When monolayer HfS2 on Pb(111) is calculated with r2SCAN+rVV10, the unrelaxed work of separation is 0.482 J/m², the spacing is 3.116 Å, the work function of the contact is 3.837 eV and the change of vacuum level on adding the sheet is 1.236 eV.
We ran r2SCAN+rVV10 on gold(110)/ML zirconium disulfide and found that its unrelaxed work of separation is 0.804 J/m², its spacing is 2.35 Å and its work function of the contact is 5.00 eV.